## Y$_6$Ni$_{20}$P$_{13}$ (P-6, #174), (21-30) slab, top layer YNi, then Y
r²SCAN results
work function: 3.2 eV

## BaZnSn (P6$_3$/mmc, #194), (10-12) slab, top layer ZnSn, then 2 Ba
r²SCAN results
work function: 3.3 eV